When Ni2TiSc2 (Immm) is calculated with r²SCAN, the reflectance dip wavelength is 510 nm and the minimum reflectance of the dip is 49 %.

We ran r2SCAN+U on IrCu2K2O6 (R-3m) and found that its reflectance dip wavelength is 580 nm and its minimum reflectance of the dip is 33 %.

We ran r²SCAN on PuScSe2 (R-3m) and found that its reflectance dip wavelength is 410 nm and its minimum reflectance of the dip is 10 %.

When Zn4Ag3Rh (P4/mmm) is calculated with r²SCAN, the reflectance dip wavelength is 470 nm and the minimum reflectance of the dip is 50 %.

We ran r²SCAN on Sc2CuGa3 (Pmm2) and found that its reflectance dip wavelength is 420 nm and its minimum reflectance of the dip is 44 %.

When Co3TiH (Pm-3m) is calculated with r²SCAN, the reflectance dip wavelength is 430 nm and the minimum reflectance of the dip is 62 %.

When InZn2RuBa (P4/mmm) is calculated with r²SCAN, the reflectance dip wavelength is 440 nm and the minimum reflectance of the dip is 30 %.

We ran r²SCAN on ordered PdGa0.25Al0.75 (R-3m) and found that its reflectance dip wavelength is 510 nm and its minimum reflectance of the dip is 26 %.

We ran r²SCAN on Zn4Sr (Cmcm) and found that its reflectance dip wavelength is 600 nm and its minimum reflectance of the dip is 68 %.

When Y2RhGa (P21/m) is calculated with r²SCAN, the reflectance dip wavelength is 430 nm and the minimum reflectance of the dip is 43 %.

We ran r²SCAN on AuIr4Nb5 (P4/mmm) and found that its reflectance dip wavelength is 720 nm and its minimum reflectance of the dip is 49 %.

When AuCu2Y2 (P4/mbm) is calculated with r²SCAN, the reflectance dip wavelength is 430 nm and the minimum reflectance of the dip is 30 %.